First-principles data

With r2SCAN, from the elastic constants, we obtain for AlGeO₃ (space group P3̄1m) a vL (polycrystal) of 7.69 km/s, a S-wave velocity VS of the polycrystalline aggregate of 4.28 km/s and an elastic Debye temperature of 608 K.
With r2SCAN, from the elastic constants, we obtain for Ga₄GeSb₂Te (space group I4̄) a vL (polycrystal) of 4.26 km/s, a S-wave velocity VS of the polycrystalline aggregate of 2.51 km/s and an elastic Debye temperature of 272 K.